Calculated properties

1. NbSeCl (space group P-3m1): r2SCAN+D4 magnetic moment per atom 0.0 μB per atom